Computed values

A zinc interstitial in non-crystalline Al2O3 (arithmetic mean over sites) was studied in DFT-r2SCAN (remark: the same calculation in HSE06 failed its lab check; a learned potential made the glass), where its transition level ε(2+/1+) measured from the VBM equals 2.77 eV, its transition level ε(1+/0) measured from the VBM equals 2.42 eV and its transition level ε(2+/0) measured from the VBM equals 2.59 eV.
Within DFT-HSE06, the complex formed by sulfur at a substitutional site and a carbon interstitial in cubic diamond (C) is found to have a transition level ε(2+/1+) measured from the VBM of 0.51 eV and a transition level ε(2+/1+) measured down from the CBM of 4.79 eV.
Within r2SCAN with HSE06 band edges, a vacant oxygen site in BaBrHO (space group #62) (remark: further charges may be stable) is found to have a transition level ε(2+/0) measured from the VBM of 2.18 eV and a transition level ε(2+/0) measured down from the CBM of 3.57 eV.
A vacant magnesium site in ilmenite-type GeMgO3 was studied in DFT-HSE06 (remark: further charges may be stable), where its transition level ε(1-/2-) measured from the VBM equals 1.65 eV and its transition level ε(1-/2-) measured down from the CBM equals 4.28 eV.
Fe on Ga's site in GaAlTe3 (space group Cc) was studied in DFT-HSE06, where its transition level ε(0/1-) measured from the VBM equals 0.23 eV and its transition level ε(0/1-) measured down from the CBM equals 1.18 eV.
Si on Hf's site next to Ta on Hf's site in HfZrO4 (space group Pc) (an ordered alloy) was studied in DFT-HSE06, where its transition level ε(2+/1+) measured from the VBM equals 0.78 eV, its transition level ε(2+/1+) measured down from the CBM equals 4.80 eV, its transition level ε(1+/1-) measured from the VBM equals 4.80 eV and its transition level ε(1+/1-) measured down from the CBM equals 0.79 eV.
Within DD-RSH-CAM, an oxygen interstitial in B1 CaO is found to have a transition level ε(1+/0) measured from the VBM of 0.99 eV, a transition level ε(1+/0) measured down from the CBM of 6.07 eV, a transition level ε(0/2-) measured from the VBM of 4.81 eV and a transition level ε(0/2-) measured down from the CBM of 2.25 eV.
C on O's site in monoclinic HfO2 (space group P21/c) (site 4e at 0.43 0.17 0.66) was studied in DFT-HSE06, where its transition level ε(4+/3+) measured from the VBM equals 2.32 eV, its transition level ε(4+/3+) measured down from the CBM equals 3.40 eV, its transition level ε(1-/2-) measured from the VBM equals 3.56 eV and its transition level ε(1-/2-) measured down from the CBM equals 2.15 eV.
Within r2SCAN with HSE06 band edges, a substitutional holmium impurity at the praseodymium site in NaO8PrSe2 (space group #2) (remark: 4f levels left out) is found to have a transition level ε(0/2-) measured from the VBM of 4.13 eV and a transition level ε(0/2-) measured down from the CBM of 1.65 eV.
Within PBE0, the complex formed by a substitutional lanthanum impurity at the zirconium site and a substitutional lanthanum impurity at the zirconium site in monoclinic O2Zr (space group #14) (remark: the host may rearrange around La_Zr–La_Zr(+2); the host may rearrange around La_Zr–La_Zr(0)) is found to have a transition level ε(2+/0) measured from the VBM of 0.68 eV.
The complex formed by a substitutional calcium impurity at the aluminum site and a substitutional lithium impurity at the aluminum site in wurtzite AlN was studied in PBE0, where its transition level ε(0/2-) measured from the VBM equals 2.03 eV and its transition level ε(2-/3-) measured from the VBM equals 3.03 eV.
Mn on Ge's site in BeGeN2 (space group I-42d) was studied in r2SCAN with HSE06 band edges, where its transition level ε(1+/0) measured from the VBM equals 2.02 eV, its transition level ε(1+/0) measured down from the CBM equals 2.44 eV, its transition level ε(0/1-) measured from the VBM equals 2.47 eV, its transition level ε(0/1-) measured down from the CBM equals 1.99 eV, its transition level ε(1-/2-) measured from the VBM equals 3.26 eV and its transition level ε(1-/2-) measured down from the CBM equals 1.20 eV.
A vacant magnesium site in MgN2Zn2 (space group #164) was studied in DFT-HSE06 (remark: further charges may be stable), where its transition level ε(0/1-) measured from the VBM equals 0.01 eV, its transition level ε(0/1-) measured down from the CBM equals 1.44 eV, its transition level ε(1-/2-) measured from the VBM equals 0.06 eV and its transition level ε(1-/2-) measured down from the CBM equals 1.39 eV.
The complex formed by a substitutional nitrogen impurity at the oxygen site and a vacant gallium site in GaInO4Zn (space group #10) (compositionally ordered alloy) was studied in DFT-HSE06 (remark: the host may rearrange around N_O–v_Ga(0)), where its transition level ε(0/3-) measured from the VBM equals 2.84 eV and its transition level ε(0/3-) measured down from the CBM equals 0.15 eV.
S vacancy in Sr6SeS5 (space group C2/m) (site 4g at 0 0.33 0) was studied in r2SCAN+rVV10 with HSE06 band edges (remark: further charges may be stable), where its transition level ε(2+/1+) measured from the VBM equals 1.57 eV, its transition level ε(2+/1+) measured down from the CBM equals 1.78 eV, its transition level ε(1+/0) measured from the VBM equals 2.86 eV and its transition level ε(1+/0) measured down from the CBM equals 0.50 eV.
Li on Hg's site in Cu2HgSiTe2Se2 (space group C2) was studied in r2SCAN+rVV10 with HSE06 band edges, where its transition level ε(0/1-) measured from the VBM equals 0.02 eV and its transition level ε(0/1-) measured down from the CBM equals 0.82 eV.